Calculated properties

[r2SCAN meta-GGA] PdGeS in Pca21: energy above hull = 0.0 meV/atom, cohesive energy = 4.14 eV/atom, density = 6.77 g/cm³